Calculated properties

- ZnBaO₂ (space group Cmcm, #63), free holes: r2SCAN+SOC absolute Seebeck coefficient S(T = 900 K) at doping level N = 1e+18 cm⁻³ 789 uV/K, absolute Seebeck coefficient S(T = 900 K) at doping level N = 1e+19 cm⁻³ 591 uV/K, absolute Seebeck coefficient S(T = 900 K) at doping level N = 1e+20 cm⁻³ 393 uV/K, absolute Seebeck coefficient S(T = 900 K) at doping level N = 1e+21 cm⁻³ 203 uV/K
- TiRuIrGa (space group F-43m), electrons: r2SCAN+SOC (remark: The undoped crystal's own electrons and holes change the coefficient by 10 μV/K or more up to 10²⁰ per cm³ at 300 K, up to 10²⁰ at 600 K and up to 10²¹ at 900 K, and the second set's often at heavier doping and lower temperature too. Those values, of which some even have their sign reversed, hang on the gap, and on giving electrons and holes the same relaxation time. HSE06 gives these bands a gap of 0.52 eV) absolute Seebeck coefficient S(T = 900 K) at doping level N = 1e+18 cm⁻³ 40 uV/K, absolute Seebeck coefficient S(T = 900 K) at doping level N = 1e+19 cm⁻³ 35 uV/K, absolute Seebeck coefficient S(T = 900 K) at doping level N = 1e+20 cm⁻³ -22 uV/K, absolute Seebeck coefficient S(T = 900 K) at doping level N = 1e+21 cm⁻³ -181 uV/K
- SrBa₄F₁₀ (space group I4/m, #87), free holes: r2SCAN+SOC (remark: The holes are so heavy that they may hop rather than move in bands, which the calculation assumes) absolute Seebeck coefficient S(T = 900 K) at doping level N = 1e+18 cm⁻³ 932 uV/K, absolute Seebeck coefficient S(T = 900 K) at doping level N = 1e+19 cm⁻³ 734 uV/K, absolute Seebeck coefficient S(T = 900 K) at doping level N = 1e+20 cm⁻³ 536 uV/K, absolute Seebeck coefficient S(T = 900 K) at doping level N = 1e+21 cm⁻³ 338 uV/K
- Sb₂Se₃ (space group Fdd2, #43), negative charge carriers (e⁻): HSE06+SOC absolute Seebeck coefficient S(T = 900 K) at doping level N = 1e+18 cm⁻³ -86 uV/K, absolute Seebeck coefficient S(T = 900 K) at doping level N = 1e+19 cm⁻³ -274 uV/K, absolute Seebeck coefficient S(T = 900 K) at doping level N = 1e+20 cm⁻³ -206 uV/K, absolute Seebeck coefficient S(T = 900 K) at doping level N = 1e+21 cm⁻³ -88 uV/K
- CdSrK₂Sb₂ (space group Pmc2₁, #26), free holes: r2SCAN+SOC (remark: The undoped crystal's own electrons and holes change the coefficient by 10 μV/K or more up to 10¹⁸ per cm³ at 600 K and up to 10¹⁹ at 900 K, and the second set's often at heavier doping and lower temperature too. Those values hang on the gap, and on giving electrons and holes the same relaxation time. r2SCAN usually makes a gap too narrow. HSE06 gives these bands a gap of 0.73 eV) absolute Seebeck coefficient S(T = 900 K) at doping level N = 1e+18 cm⁻³ 18 uV/K, absolute Seebeck coefficient S(T = 900 K) at doping level N = 1e+19 cm⁻³ 383 uV/K, absolute Seebeck coefficient S(T = 900 K) at doping level N = 1e+20 cm⁻³ 218 uV/K, absolute Seebeck coefficient S(T = 900 K) at doping level N = 1e+21 cm⁻³ 70 uV/K
- Ti₃SrBa₂O₉ (space group Cmm2, #35), free holes: r2SCAN+SOC absolute Seebeck coefficient S(T = 900 K) at doping level N = 1e+18 cm⁻³ 776 uV/K, absolute Seebeck coefficient S(T = 900 K) at doping level N = 1e+19 cm⁻³ 578 uV/K, absolute Seebeck coefficient S(T = 900 K) at doping level N = 1e+20 cm⁻³ 381 uV/K, absolute Seebeck coefficient S(T = 900 K) at doping level N = 1e+21 cm⁻³ 194 uV/K
- BaN₆ (space group P2₁/m, #11), free holes: r2SCAN+SOC (remark: The holes are so heavy that they may hop rather than move in bands, which the calculation assumes) absolute Seebeck coefficient S(T = 900 K) at doping level N = 1e+18 cm⁻³ 849 uV/K, absolute Seebeck coefficient S(T = 900 K) at doping level N = 1e+19 cm⁻³ 651 uV/K, absolute Seebeck coefficient S(T = 900 K) at doping level N = 1e+20 cm⁻³ 453 uV/K, absolute Seebeck coefficient S(T = 900 K) at doping level N = 1e+21 cm⁻³ 258 uV/K
- InHg₂CuS₄ (space group Pmn2₁, #31), negative charge carriers (e⁻): r2SCAN+SOC (remark: The undoped crystal's own electrons and holes change the coefficient by 10 μV/K or more up to 10¹⁸ per cm³ at 300 K, up to 10¹⁹ at 600 K and up to 10¹⁹ at 900 K, and the second set's often at heavier doping and lower temperature too. Those values hang on the gap, and on giving electrons and holes the same relaxation time. r2SCAN usually makes a gap too narrow. HSE06 gives these bands a gap of 0.73 eV) absolute Seebeck coefficient S(T = 900 K) at doping level N = 1e+18 cm⁻³ -82 uV/K, absolute Seebeck coefficient S(T = 900 K) at doping level N = 1e+19 cm⁻³ -90 uV/K